{"compound": "F-43m boron arsenide (110) covered by F-43m indium antimonide (110)", "method": "r²SCAN+rVV10 with HSE06 band edges", "valence band step from the substrate to the film [eV]": 0.08, "conduction band step from the substrate to the film [eV]": -1.59}
{"compound": "Fd-3m germanium(111) covered by P-3m1 neodymium oxysulfide (0001)", "method": "r²SCAN+rVV10 with HSE06 band edges", "remark": "4f levels left out", "valence band step from the substrate to the film [eV]": -1.03, "conduction band step from the substrate to the film [eV]": 2.19}
{"compound": "P-3m1 magnesium iodide (0001) covered by Cmcm BaPdS2(010), coincidence cell 2", "method": "r²SCAN+rVV10 with HSE06 band edges", "valence band step from the substrate to the film [eV]": 2.47, "conduction band step from the substrate to the film [eV]": -0.463}
{"compound": "I-42d silver aluminum sulfide (101) covered by C2/m alumina(100)", "method": "r²SCAN+rVV10 with HSE06 band edges", "valence band step from the substrate to the film [eV]": -2.68, "conduction band step from the substrate to the film [eV]": 0.76}
{"compound": "Pbca hafnium oxide (001) covered by P4_12_12 silica(001)", "method": "r²SCAN+rVV10 with HSE06 band edges", "valence band step from the substrate to the film [eV]": -0.18, "conduction band step from the substrate to the film [eV]": 1.36}
{"compound": "Fd-3m germanium(111) covered by R-3m RbSmO2(0001)", "method": "r²SCAN+rVV10 with HSE06 band edges", "remark": "4f levels left out", "valence band step from the substrate to the film [eV]": -0.827, "conduction band step from the substrate to the film [eV]": 3.39}
{"compound": "F-43m boron phosphide (110) covered by P-43m copper tantalum sulfide (110)", "method": "r²SCAN+rVV10 with HSE06 band edges", "valence band step from the substrate to the film [eV]": -0.50, "conduction band step from the substrate to the film [eV]": 0.39}
{"compound": "Fd-3m zinc gallate (110) covered by Fd-3m magnesium orthogermanate (110)", "method": "r²SCAN+rVV10 with HSE06 band edges", "valence band step from the substrate to the film [eV]": -0.579, "conduction band step from the substrate to the film [eV]": 0.252}
{"compound": "I-42m Cu2CdSnS4(001) on I-42m Ag2ZnSnS4(001)", "method": "r²SCAN+rVV10 with HSE06 band edges", "valence band step from the substrate to the film [eV]": 0.382, "conduction band step from the substrate to the film [eV]": 0.127}
{"compound": "P6_3/mmc Zr2N2S(0001) covered by I-42d silver gallium sulfide (110)", "method": "r²SCAN+rVV10 with HSE06 band edges", "valence band step from the substrate to the film [eV]": 0.09, "conduction band step from the substrate to the film [eV]": 0.93}
{"compound": "P6_3/mmc copper scandium oxide (11-20) covered by F-43m SiGe(110)", "method": "r²SCAN+rVV10 with HSE06 band edges", "valence band step from the substrate to the film [eV]": 1.96, "conduction band step from the substrate to the film [eV]": -0.68}
{"compound": "F-43m indium antimonide (110) covered by P6_3/mmc boron nitride (0001)", "method": "r²SCAN+rVV10 with HSE06 band edges", "valence band step from the substrate to the film [eV]": -2.26, "conduction band step from the substrate to the film [eV]": 3.16}
{"compound": "I4_122 cadmium diarsenide (110) covered by I4/mmm Ba2ZrO4(001)", "method": "r²SCAN+rVV10 with HSE06 band edges", "valence band step from the substrate to the film [eV]": -1.42, "conduction band step from the substrate to the film [eV]": 2.28}
{"compound": "Pm-3m Mg3NF3(100) covered by Fm-3m magnesium oxide (100)", "method": "r²SCAN+rVV10 with HSE06 band edges", "valence band step from the substrate to the film [eV]": -1.11, "conduction band step from the substrate to the film [eV]": 0.0987}
{"compound": "P6_3/mmc indium monoselenide (0001) covered by C2/c zinc metasilicate (100)", "method": "r²SCAN+rVV10 with HSE06 band edges", "valence band step from the substrate to the film [eV]": -1.30, "conduction band step from the substrate to the film [eV]": 3.13}
{"compound": "I-42d silver aluminum telluride (110) covered by I-42d copper indium telluride (110), coincidence cell 3", "method": "HSE06", "remark": "this method missed its lab check", "valence band step from the substrate to the film [eV]": 0.48, "conduction band step from the substrate to the film [eV]": -0.65}
{"compound": "R-3m Ca2AsI(10-14) covered by Pnna bismuth niobate (100)", "method": "r²SCAN+rVV10 with HSE06 band edges", "valence band step from the substrate to the film [eV]": -2.78, "conduction band step from the substrate to the film [eV]": -0.738}
{"compound": "Fd-3m silicon(111) covered by Immm K2PtS2(011), coincidence cell 2", "method": "r²SCAN+rVV10 with HSE06 band edges", "valence band step from the substrate to the film [eV]": -1.51, "conduction band step from the substrate to the film [eV]": -0.223}
{"compound": "Pnna GeAsSe(001) covered by Pnma calcium manganite (010)", "method": "r²SCAN+rVV10 with HSE06 band edges", "valence band step from the substrate to the film [eV]": -0.820, "conduction band step from the substrate to the film [eV]": -1.19}
{"compound": "I4mm BST50(110) [perovskite (100)] covered by P4/nmm bismuth oxybromide (001)", "method": "r²SCAN+rVV10 with HSE06 band edges", "valence band step from the substrate to the film [eV]": -1.31}
{"compound": "Pnma lanthanum yttrium oxide (110) covered by R-3 calcium hexafluoroplatinate (01-12)", "method": "r²SCAN+rVV10 with HSE06 band edges", "valence band step from the substrate to the film [eV]": -1.90, "conduction band step from the substrate to the film [eV]": -3.61}
{"compound": "Pm-3m Ca3PN(110) covered by I-42m Ag2BaGeS4(001)", "method": "r²SCAN+rVV10 with HSE06 band edges", "valence band step from the substrate to the film [eV]": -1.46, "conduction band step from the substrate to the film [eV]": -1.45}
{"compound": "P-3m1 La2O3(0001) on F-43m BAs(111)B", "method": "r²SCAN+rVV10 with HSE06 band edges", "valence band step from the substrate to the film [eV]": -2.96, "conduction band step from the substrate to the film [eV]": 0.563}
{"compound": "F-43m cadmium selenide (110) covered by I-42d copper aluminum ditelluride (110)", "method": "r²SCAN+rVV10 with HSE06 band edges", "valence band step from the substrate to the film [eV]": 0.88}